Simulation summary

Ba4Ir3NbO12 (R-3m); r²SCAN; root-mean-square displacement of oxygen along the c axis at 298 K: 0.084 Å; √⟨u_⊥c²⟩ of O at 298 K: 0.085 Å
TmRuSi (Pnma); r²SCAN; rms displacement u_rms of Tm along [100] at T = 298 K: 0.075 Å; r.m.s. amplitude of vibration of thulium parallel to the b axis at 298 K: 0.073 Å; root-mean-square displacement of thulium along the c axis at 298 K: 0.072 Å; rms displacement u_rms of Ru along [100] at T = 298 K: 0.065 Å; r.m.s. amplitude of vibration of ruthenium parallel to the b axis at 298 K: 0.065 Å; root-mean-square displacement of ruthenium along the c axis at 298 K: 0.071 Å
KPO2NH (R-3); r²SCAN; root-mean-square displacement of nitrogen along the c axis at 298 K: 0.110 Å; √⟨u_⊥c²⟩ of N at 298 K: 0.098 Å; root-mean-square displacement of hydrogen along the c axis at 298 K: 0.142 Å; √⟨u_⊥c²⟩ of H at 298 K: 0.156 Å
Ag3AsO4 (C2/c); r²SCAN; rms displacement u_rms of Ag along [100] at T = 298 K: 0.162 Å; r.m.s. amplitude of vibration of silver parallel to the b axis at 298 K: 0.142 Å; root-mean-square displacement of silver along the c axis at 298 K: 0.134 Å; rms displacement u_rms of As along [100] at T = 298 K: 0.114 Å; r.m.s. amplitude of vibration of arsenic parallel to the b axis at 298 K: 0.123 Å; root-mean-square displacement of arsenic along the c axis at 298 K: 0.105 Å
LaNi2AsN (Cmcm); r²SCAN; rms displacement u_rms of As along [100] at T = 298 K: 0.066 Å; r.m.s. amplitude of vibration of arsenic parallel to the b axis at 298 K: 0.065 Å; root-mean-square displacement of arsenic along the c axis at 298 K: 0.070 Å; rms displacement u_rms of N along [100] at T = 298 K: 0.089 Å; r.m.s. amplitude of vibration of nitrogen parallel to the b axis at 298 K: 0.071 Å; root-mean-square displacement of nitrogen along the c axis at 298 K: 0.085 Å
CrSiSe3 (R-3); r2SCAN+rVV10; root-mean-square displacement of chromium along the c axis at 298 K: 0.109 Å; √⟨u_⊥c²⟩ of Cr at 298 K: 0.083 Å; root-mean-square displacement of silicon along the c axis at 298 K: 0.114 Å; √⟨u_⊥c²⟩ of Si at 298 K: 0.084 Å; root-mean-square displacement of selenium along the c axis at 298 K: 0.111 Å; √⟨u_⊥c²⟩ of Se at 298 K: 0.086 Å
Nb2Pd3Se8 (Pbam); r²SCAN; rms displacement u_rms of Pd along [100] at T = 298 K: 0.095 Å; r.m.s. amplitude of vibration of palladium parallel to the b axis at 298 K: 0.094 Å; root-mean-square displacement of palladium along the c axis at 298 K: 0.100 Å; rms displacement u_rms of Nb along [100] at T = 298 K: 0.087 Å; r.m.s. amplitude of vibration of niobium parallel to the b axis at 298 K: 0.088 Å; root-mean-square displacement of niobium along the c axis at 298 K: 0.083 Å
BaSrLaWO6 (P-1); r2SCAN+U; rms displacement u_rms of Ba along [100] at T = 298 K: 0.094 Å; r.m.s. amplitude of vibration of barium parallel to the b axis at 298 K: 0.097 Å; root-mean-square displacement of barium along the c axis at 298 K: 0.085 Å; rms displacement u_rms of Sr along [100] at T = 298 K: 0.115 Å; r.m.s. amplitude of vibration of strontium parallel to the b axis at 298 K: 0.106 Å; root-mean-square displacement of strontium along the c axis at 298 K: 0.128 Å
SrAg2S2 (P-3m1); r²SCAN; root-mean-square displacement of silver along the c axis at 298 K: 0.144 Å; √⟨u_⊥c²⟩ of Ag at 298 K: 0.153 Å; root-mean-square displacement of strontium along the c axis at 298 K: 0.104 Å; √⟨u_⊥c²⟩ of Sr at 298 K: 0.096 Å; root-mean-square displacement of sulfur along the c axis at 298 K: 0.100 Å; √⟨u_⊥c²⟩ of S at 298 K: 0.100 Å
SrCaZnAsP (Cmc21); r²SCAN; rms displacement u_rms of Sr along [100] at T = 298 K: 0.097 Å; r.m.s. amplitude of vibration of strontium parallel to the b axis at 298 K: 0.094 Å; root-mean-square displacement of strontium along the c axis at 298 K: 0.128 Å; rms displacement u_rms of Ca along [100] at T = 298 K: 0.092 Å; r.m.s. amplitude of vibration of calcium parallel to the b axis at 298 K: 0.103 Å; root-mean-square displacement of calcium along the c axis at 298 K: 0.085 Å
Ba3Rh2ZrO9 (P63/mmc); r²SCAN; root-mean-square displacement of oxygen along the c axis at 298 K: 0.085 Å; √⟨u_⊥c²⟩ of O at 298 K: 0.086 Å
Ga2Se2S (I41md); r2SCAN+rVV10; root-mean-square displacement of gallium along the c axis at 298 K: 0.120 Å; √⟨u_⊥c²⟩ of Ga at 298 K: 0.121 Å; root-mean-square displacement of selenium along the c axis at 298 K: 0.117 Å; √⟨u_⊥c²⟩ of Se at 298 K: 0.120 Å; root-mean-square displacement of sulfur along the c axis at 298 K: 0.128 Å; √⟨u_⊥c²⟩ of S at 298 K: 0.195 Å
BaB4O7 (Pmn21); r²SCAN; rms displacement u_rms of O along [100] at T = 298 K: 0.062 Å; r.m.s. amplitude of vibration of oxygen parallel to the b axis at 298 K: 0.064 Å; root-mean-square displacement of oxygen along the c axis at 298 K: 0.062 Å
Sr2MgP2 (Cmc21); r2SCAN+rVV10; rms displacement u_rms of Sr along [100] at T = 298 K: 0.095 Å; r.m.s. amplitude of vibration of strontium parallel to the b axis at 298 K: 0.103 Å; root-mean-square displacement of strontium along the c axis at 298 K: 0.102 Å; rms displacement u_rms of Mg along [100] at T = 298 K: 0.088 Å; r.m.s. amplitude of vibration of magnesium parallel to the b axis at 298 K: 0.099 Å; root-mean-square displacement of magnesium along the c axis at 298 K: 0.107 Å
BaPdS2 (Cmcm); r2SCAN+rVV10; rms displacement u_rms of Ba along [100] at T = 298 K: 0.122 Å; r.m.s. amplitude of vibration of barium parallel to the b axis at 298 K: 0.093 Å; root-mean-square displacement of barium along the c axis at 298 K: 0.139 Å; rms displacement u_rms of Pd along [100] at T = 298 K: 0.099 Å; r.m.s. amplitude of vibration of palladium parallel to the b axis at 298 K: 0.110 Å; root-mean-square displacement of palladium along the c axis at 298 K: 0.092 Å
Rb2CuTaSe4 (Fddd); r2SCAN+rVV10; rms displacement u_rms of Ta along [100] at T = 298 K: 0.094 Å; r.m.s. amplitude of vibration of tantalum parallel to the b axis at 298 K: 0.120 Å; root-mean-square displacement of tantalum along the c axis at 298 K: 0.120 Å; rms displacement u_rms of Se along [100] at T = 298 K: 0.123 Å; r.m.s. amplitude of vibration of selenium parallel to the b axis at 298 K: 0.154 Å; root-mean-square displacement of selenium along the c axis at 298 K: 0.150 Å